Calculated properties

Task: estimate the r²SCAN result for SrRh$_{6}$Sn$_{3}$Si (strontium rhodium tin silicide) (P$\bar{6}$m2).
Answer: absorption of a small sphere in water (400 to 700 nm) 16 μm²/μm³ and absorption of a small sphere in water (700 to 1350 nm) 5.0 μm²/μm³

Task: estimate the r²SCAN result for Ca$_{2}$LaScS$_{4}$ (calcium lanthanum scandium sulfide) (P2/m).
Answer: absorption of a small sphere in water (400 to 700 nm) 13 μm²/μm³ and absorption of a small sphere in water (700 to 1350 nm) 31 μm²/μm³

Task: estimate the r²SCAN result for intermetallic LaRhPd$_{2}$Ga$_{4}$ (R$\bar{3}$m).
Answer: absorption of a small sphere in water (400 to 700 nm) 20 μm²/μm³ and absorption of a small sphere in water (700 to 1350 nm) 5.8 μm²/μm³

Q: What does r²SCAN give for intermetallic V$_{3}$Mn (Pm$\bar{3}$n)?
A: The absorption of a small sphere in water (400 to 700 nm) is 12 μm²/μm³ and the absorption of a small sphere in water (700 to 1350 nm) is 2.8 μm²/μm³.

Task: estimate the r²SCAN result for intermetallic MgAu$_{3}$In (P2$_{1}$/m).
Answer: absorption of a small sphere in water (400 to 700 nm) 18 μm²/μm³ and absorption of a small sphere in water (700 to 1350 nm) 3.1 μm²/μm³

Q: What does r²SCAN give for intermetallic Pt$_{5}$Ag$_{3}$ (C2/m)?
A: The absorption of a small sphere in water (400 to 700 nm) is 17 μm²/μm³ and the absorption of a small sphere in water (700 to 1350 nm) is 3.1 μm²/μm³.

Q: What does r²SCAN give for IrPtSb$_{4}$ (iridium platinum antimonide) (P2$_{1}$/c)?
A: The absorption of a small sphere in water (400 to 700 nm) is 8.8 μm²/μm³ and the absorption of a small sphere in water (700 to 1350 nm) is 4.4 μm²/μm³.

Task: estimate the r²SCAN result for rock-salt ThC (Fm$\bar{3}$m).
Answer: absorption of a small sphere in water (400 to 700 nm) 24 μm²/μm³ and absorption of a small sphere in water (700 to 1350 nm) 8.0 μm²/μm³

Task: estimate the r²SCAN result for intermetallic Y$_{4}$NiPd$_{3}$ (Pmm2).
Answer: absorption of a small sphere in water (400 to 700 nm) 21 μm²/μm³ and absorption of a small sphere in water (700 to 1350 nm) 6.6 μm²/μm³

Task: estimate the r²SCAN result for Au5Zn2Ga2 (C2/m).
Answer: absorption of a small sphere in water (400 to 700 nm) 16 μm²/μm³ and absorption of a small sphere in water (700 to 1350 nm) 3.1 μm²/μm³

Q: What does r²SCAN give for BaSr2In3 (P4/mmm)?
A: The absorption of a small sphere in water (400 to 700 nm) is 30 μm²/μm³ and the absorption of a small sphere in water (700 to 1350 nm) is 7.1 μm²/μm³.

Task: estimate the r²SCAN result for GdPtP (gadolinium platinum phosphide) (P$\bar{6}$m2).
Answer: absorption of a small sphere in water (400 to 700 nm) 15 μm²/μm³ and absorption of a small sphere in water (700 to 1350 nm) 5.6 μm²/μm³